Ca2FeAsO6 (P4mm) by r2SCAN+U → convex hull distance ΔE_hull 126 meV/atom, mass per unit volume 4.25 g/cm³